Computed values

Ba₆PSe₂Br₃ (space group C2/m) by r2SCAN+rVV10 → position of the reflectivity dip 730 nm, reflectance at the dip 1 %
MgAg₅Zn₆ (space group Immm) by DFT (r2SCAN) → position of the reflectivity dip 490 nm, reflectance at the dip 70 %
Sc3RuIr2Ge3 (space group Amm2) by DFT (r2SCAN) → position of the reflectivity dip 560 nm, reflectance at the dip 40 %
CaTiVIr₂ (space group I-4m2) by DFT (r2SCAN) → position of the reflectivity dip 440 nm, reflectance at the dip 38 %